Calculated properties

| crystal | symmetry | theory | result |
|---|---|---|---|
| TiTa2Ru | I4/mmm | r2SCAN | bare Drude plasma energy 5.12 eV; minimum unscreened plasma energy over polarizations 3.31 eV; energy of the lowest plasmon mode 10.16 eV; opaque-surface solar absorptance α_sol 39 %; light transmittance τv of a 10 nm layer 19 %; hyperbolic bandwidth 0.00 eV |
| Ba4AgIn2 | I4/mmm | r2SCAN | bare Drude plasma energy 2.91 eV; minimum unscreened plasma energy over polarizations 2.79 eV; energy of the lowest plasmon mode 8.66 eV; −ε1/ε2 at 633 nm 0.42; opaque-surface solar absorptance α_sol 45 %; light transmittance τv of a 10 nm layer 49 % |
| Sc4Ir3Pd | P4/mmm | r2SCAN | bare Drude plasma energy 4.45 eV; minimum unscreened plasma energy over polarizations 3.11 eV; energy of the lowest plasmon mode 11.57 eV; −ε1/ε2 at 633 nm 0.62; opaque-surface solar absorptance α_sol 39 %; light transmittance τv of a 10 nm layer 40 % |
| Ca2InSn | P4/mmm | r2SCAN | bare Drude plasma energy 4.61 eV; minimum unscreened plasma energy over polarizations 3.60 eV; energy of the lowest plasmon mode 11.74 eV; −ε1/ε2 at 633 nm 0.78; opaque-surface solar absorptance α_sol 38 %; light transmittance τv of a 10 nm layer 39 % |
| Zr3IrPd2 | Cmmm | r2SCAN | bare Drude plasma energy 4.52 eV; minimum unscreened plasma energy over polarizations 3.31 eV; energy of the lowest plasmon mode 12.33 eV; −ε1/ε2 at 633 nm 0.52; opaque-surface solar absorptance α_sol 37 %; light transmittance τv of a 10 nm layer 36 % |
| TiPd5 | Cmmm | r2SCAN | bare Drude plasma energy 4.20 eV; minimum unscreened plasma energy over polarizations 3.74 eV; energy of the lowest plasmon mode 8.55 eV; −ε1/ε2 at 633 nm 0.12; opaque-surface solar absorptance α_sol 35 %; light transmittance τv of a 10 nm layer 11 % |
| NiTi3S6 | R-3 | r2SCAN | bare Drude plasma energy 2.05 eV; minimum unscreened plasma energy over polarizations 1.69 eV; energy of the lowest plasmon mode 21.12 eV; opaque-surface solar absorptance α_sol 61 %; light transmittance τv of a 10 nm layer 42 %; hyperbolic bandwidth 0.00 eV |
| TaRhIr | P63/mmc | r2SCAN | bare Drude plasma energy 3.90 eV; minimum unscreened plasma energy over polarizations 3.17 eV; energy of the lowest plasmon mode 10.70 eV; opaque-surface solar absorptance α_sol 45 %; light transmittance τv of a 10 nm layer 13 %; hyperbolic bandwidth 0.00 eV |
| RuPtAl2 | Fm-3m | r2SCAN | bare Drude plasma energy 4.45 eV; energy of the lowest plasmon mode 19.89 eV; opaque-surface solar absorptance α_sol 49 %; light transmittance τv of a 10 nm layer 34 %; average imaginary part of the interband relative permittivity (800–2500 nm) 24 |
| SrLa2 | P-3m1 | r2SCAN | bare Drude plasma energy 1.77 eV; minimum unscreened plasma energy over polarizations 1.67 eV; energy of the lowest plasmon mode 6.02 eV; −ε1/ε2 at 633 nm 0.50; opaque-surface solar absorptance α_sol 38 %; light transmittance τv of a 10 nm layer 29 % |
| Y5Ag4Ga | P4/mmm | r2SCAN | bare Drude plasma energy 3.85 eV; minimum unscreened plasma energy over polarizations 3.03 eV; energy of the lowest plasmon mode 11.54 eV; −ε1/ε2 at 633 nm 0.30; opaque-surface solar absorptance α_sol 42 %; light transmittance τv of a 10 nm layer 40 % |
| ZrFe2P2 | I4/mmm | r2SCAN | bare Drude plasma energy 3.65 eV; minimum unscreened plasma energy over polarizations 3.47 eV; energy of the lowest plasmon mode 22.15 eV; opaque-surface solar absorptance α_sol 47 %; light transmittance τv of a 10 nm layer 30 %; hyperbolic bandwidth 0.00 eV |